Computed values

* Rb3Np2O5F2 [I4/mmm, no. 139]: HSE computed E_gap 2.63 eV
* Cu2AgIn4 [R-3m, no. 166]: GGA-PBEsol computed E_gap 0.00 eV
* Fe2PtO6 [Pnnm, no. 58]: HSE computed E_gap 0.58 eV
* ordered Mo1.5W1.5Ge [R-3, no. 148], (2,2) superlattice: r2SCAN-L computed E_gap 0.00 eV
* Ti4CoCu8Al3 [P4/mmm, no. 123], P = 12 GPa: HSE (remark: doubtful: the cell isn't fully relaxed) computed E_gap 0.00 eV
* BaAg2NbS4 [I222, no. 23]: r²SCAN computed E_gap 0.00 eV
* Y2O2Te [I4/mmm, no. 139], uniaxial [100] strain of +1.6%, laterally clamped: HSE computed E_gap 1.56 eV
* CaPd2Sn [Pmmn, no. 59]: r²SCAN computed E_gap 0.00 eV